formula  symmetry  case  functional  (001) out-of-plane strain [%]
Mo2VSi2  P4/mbm  -1.2% biaxial strain in the (001) plane  r2SCAN meta-GGA  1.324
CaLaRu2Sn2  No. 99  +1.5% isotropic strain within the (001) plane  r2SCAN meta-GGA  -0.927